Simulation summary

AgCuFr$_{2}$S$_{4}$Ti [C222, orthorhombic], +2% strain applied along the [010] axis by rVV10 → volume 27.8 A^3/atom
CsCl-type CdYb by r²SCAN → high-frequency edge of the phonon DOS 109 cm⁻¹, phonon band centre 77 cm⁻¹, Debye temperature from the mean phonon frequency 148 K, maximum phonon gap 0 cm⁻¹, E$_{ZPE}$ 14.3 meV per atom, specific heat c$_{v}$ at 298 K 0.173 kJ/(kg K)
AlB2-type B$_{2}$Cr [P6/mmm, hexagonal] by GGA-PBEsol → ΔH$_{f}$ -0.38 eV/atom [measured: formation enthalpy = -31 kcal/mol (C32, hexagonal)]
Si0.75Ge0.25/Si0.875Ge0.125 on Si(001) by HSE06+SOC → E$_{c}$(Si$_{0.875}$Ge$_{0.125}$) - E$_{c}$(Si$_{0.75}$Ge$_{0.25}$) -0.045 eV, E$_{v}$(Si$_{0.75}$Ge$_{0.25}$) - E$_{v}$(Si$_{0.875}$Ge$_{0.125}$) 0.131 eV, calculated band gap E$_{g}$ of Si$_{0.75}$Ge$_{0.25}$ 0.935 eV, calculated band gap E$_{g}$ of Si$_{0.875}$Ge$_{0.125}$ 1.022 eV
BaIn$_{2}$Te$_{4}$ [P4/nbm, tetragonal], at 300 kelvin by r2SCAN+rVV10 → frequency at 50% cumulative lattice thermal conductivity for 100 nm grains 33 cm⁻¹, frequency at 90% cumulative lattice thermal conductivity for 100 nm grains 117 cm⁻¹
MgGeSe2 [P-3m1] by HSE → calculated E$_{gap}$ 1.35 eV
B$_{2}$VZr [Amm2, orthorhombic] by r²SCAN → compression modulus 200 GPa
rhombohedral Cl$_{3}$Cr, sheet, 2-layer by vdW-DF-C09 → highest spin magnetic moment among all atomic sites 2.793 μ_B
LaRhTe [F-43m] by r2SCAN+rVV10 → ΔH$_{f}$ -1.26 eV/atom
C$_{14}$H$_{20}$CoCuN$_{4}$O$_{12}$ [P-1, triclinic] by r2SCAN+rVV10 → minimum H–O interatomic distance 0.98 Å, minimum N–H interatomic distance 1.02 Å, minimum H–C interatomic distance 1.09 Å, minimum C–O interatomic distance 1.24 Å, minimum N–Cu interatomic distance 2.01 Å, minimum Co–O interatomic distance 2.02 Å
La2Cu2O5 [Pmmn] by r2SCAN+U → calculated E$_{gap}$ 1.36 eV
RuSe$_{2}$ [Pnnm, orthorhombic] by r²SCAN → ΔH$_{f}$ -0.51 eV/atom [measured: RuSe2 (Pa-3): formation enthalpy = -170.55 kJ/mol]
Na3Tl2TaSe6 [C2/m] by r2SCAN+rVV10 → DOS at E$_{F}$ 0.13 per eV per atom
Mn(SO4)2 [R3] by HSE → maximum absolute local magnetic moment on Mn (atomic-sphere integration) 2.87 μ_B
Rb2NaGaAs2 [Ibam] by r²SCAN → r²SCAN bandgap excluding SOC 1.39 eV
InPd [R-3m, rhombohedral] by GGA-PBEsol → DOS within ~0.2 eV of E$_{F}$ 0.371 states/eV per atom, average electron speed at the Fermi level 8.484 10⁵ m/s, direction-averaged Drude plasma frequency 6.998 eV, ab-plane unscreened plasma frequency 6.224 eV, Drude plasma energy ħω_p along the c axis 8.335 eV, (ρλ)_avg over directions 10.36 10⁻¹⁶ Ω m²